Compound & Space group & System & Theory & Result \\
\hline
Ruddlesden–Popper Sr3Ti2O7 & I4/mmm & gap: G0W0 & the Bethe-Salpeter equation (on r²SCAN's bands) & binding energy of the lowest singlet exciton by the Bethe-Salpeter equation 0.330 eV; height of the first bright exciton above the lowest singlet 3 meV; separation of the lowest singlet from the first that isn't dark 3 meV; total oscillator strength of the first bright exciton 0.34 per nm³; best-polarised oscillator strength of the first bright exciton 0.5 per nm³; height of the lowest singlet exciton above the lowest triplet 11.0 meV \\
Ga$_2$SiF$_6$ & Fm$\bar{3}$m, No. 225 & - & the Bethe-Salpeter equation (on r²SCAN's bands) & binding energy of the lowest singlet exciton by the Bethe-Salpeter equation 0.900 eV; height of the first bright exciton above the lowest singlet 0.000 meV; total oscillator strength of the first bright exciton 14.33 per nm³; best-polarised oscillator strength of the first bright exciton 14.3 per nm³; height of the lowest singlet exciton above the lowest triplet 1603.8 meV \\
lutetium oxysulphide (Lu$_2$O$_2$S) & P$\bar{3}$m1, No. 164 & - & the Bethe-Salpeter equation (on r²SCAN's bands) & binding energy of the lowest singlet exciton by the Bethe-Salpeter equation 0.232 eV \\
Na$_2$TlAgF$_6$ & R3, No. 146 & - & the Bethe-Salpeter equation (on r²SCAN's bands) & binding energy of the lowest singlet exciton by the Bethe-Salpeter equation 1.573 eV; height of the first bright exciton above the lowest singlet 784 meV; total oscillator strength of the first bright exciton 0.15 per nm³; height of the lowest singlet exciton above the lowest triplet 289.0 meV \\
Cs$_2$Rb$_3$Li$_2$F$_7$ & I4/mmm, No. 139 & gap: HSE06 & the Bethe-Salpeter equation (on r²SCAN's bands) & binding energy of the lowest singlet exciton by the Bethe-Salpeter equation 1.512 eV; height of the lowest singlet exciton above the lowest triplet 175.9 meV \\
KScO$_2$ & R$\bar{3}$m, No. 166 & - & the Bethe-Salpeter equation (on r²SCAN's bands) & binding energy of the lowest singlet exciton by the Bethe-Salpeter equation 0.917 eV; separation of the first bright exciton from the lowest singlet 0.000 meV; total oscillator strength of the first bright exciton 1.73 per nm³; best-polarised oscillator strength of the first bright exciton 2.6 per nm³; height of the lowest singlet exciton above the lowest triplet 176.5 meV \\
scheelite strontium tungsten oxide & I4$_1$/a, No. 88 & - & the Bethe-Salpeter equation (on r²SCAN's bands) & binding energy of the lowest singlet exciton by the Bethe-Salpeter equation 2.009 eV; height of the first bright exciton above the lowest singlet 400 meV; total oscillator strength of the first bright exciton 0.44 per nm³; best-polarised oscillator strength of the first bright exciton 1.3 per nm³; height of the lowest singlet exciton above the lowest triplet 260.9 meV \\
LuHO & F-43m & gap: HSE06 & the Bethe-Salpeter equation (on r²SCAN's bands) & binding energy of the lowest singlet exciton by the Bethe-Salpeter equation 0.686 eV \\
Ga$_2$Br$_3$Cl & Cm, No. 8 & - & the Bethe-Salpeter equation (on r²SCAN's bands) & binding energy of the lowest singlet exciton by the Bethe-Salpeter equation 0.648 eV; height of the first bright exciton above the lowest singlet 0.000 meV; total oscillator strength of the first bright exciton 3.96 per nm³; best-polarised oscillator strength of the first bright exciton 11.9 per nm³; height of the lowest singlet exciton above the lowest triplet 391.2 meV \\
Ge2ON2 & Cmc21 & - & the Bethe-Salpeter equation (on r²SCAN's bands) & binding energy of the lowest singlet exciton by the Bethe-Salpeter equation 0.338 eV; height of the first bright exciton above the lowest singlet 0.000 meV; total oscillator strength of the first bright exciton 0.30 per nm³; height of the lowest singlet exciton above the lowest triplet 88.0 meV \\
CsRbH2 & P4/mmm & - & the Bethe-Salpeter equation (on r²SCAN's bands) & binding energy of the lowest singlet exciton by the Bethe-Salpeter equation 0.488 eV; height of the first bright exciton above the lowest singlet 0.000 meV; total oscillator strength of the first bright exciton 2.63 per nm³; best-polarised oscillator strength of the first bright exciton 7.9 per nm³; height of the lowest singlet exciton above the lowest triplet 288.0 meV \\
KWSbO$_6$ & P$\bar{1}$, No. 2 & gap: HSE06 & the Bethe-Salpeter equation (on r²SCAN's bands) & binding energy of the lowest singlet exciton by the Bethe-Salpeter equation 0.770 eV; height of the first bright exciton above the lowest singlet 540 meV; total oscillator strength of the first bright exciton 0.52 per nm³; best-polarised oscillator strength of the first bright exciton 1.6 per nm³; height of the lowest singlet exciton above the lowest triplet 260.1 meV \\
K$_2$LiOCl & P4/mmm, No. 123 & - & the Bethe-Salpeter equation (on r²SCAN's bands) & binding energy of the lowest singlet exciton by the Bethe-Salpeter equation 0.873 eV; height of the first bright exciton above the lowest singlet 0.000 meV; separation of the lowest singlet from the first that isn't dark 0.000 meV; total oscillator strength of the first bright exciton 1.22 per nm³; best-polarised oscillator strength of the first bright exciton 1.8 per nm³; height of the lowest singlet exciton above the lowest triplet 159.7 meV \\
Ag$_2$HgGeF$_8$ & P2/m, No. 10 & - & the Bethe-Salpeter equation (on r²SCAN's bands) & binding energy of the lowest singlet exciton by the Bethe-Salpeter equation 1.047 eV; height of the first bright exciton above the lowest singlet 345 meV; total oscillator strength of the first bright exciton 0.12 per nm³; best-polarised oscillator strength of the first bright exciton 0.4 per nm³; height of the lowest singlet exciton above the lowest triplet 134.4 meV \\
Na2W2O7 & Cmc21 & gap: G0W0 & the Bethe-Salpeter equation (on r²SCAN's bands) & binding energy of the lowest singlet exciton by the Bethe-Salpeter equation 0.733 eV; height of the first bright exciton above the lowest singlet 628 meV; separation of the lowest singlet from the first that isn't dark 144 meV; total oscillator strength of the first bright exciton 0.49 per nm³; best-polarised oscillator strength of the first bright exciton 1.5 per nm³; height of the lowest singlet exciton above the lowest triplet 44.9 meV \\
indium oxide chloride (InOCl) & Pmmn, No. 59 & - & the Bethe-Salpeter equation (on r²SCAN's bands) & binding energy of the lowest singlet exciton by the Bethe-Salpeter equation 0.455 eV; height of the first bright exciton above the lowest singlet 0.000 meV; total oscillator strength of the first bright exciton 0.26 per nm³; best-polarised oscillator strength of the first bright exciton 0.8 per nm³; height of the lowest singlet exciton above the lowest triplet 72.4 meV \\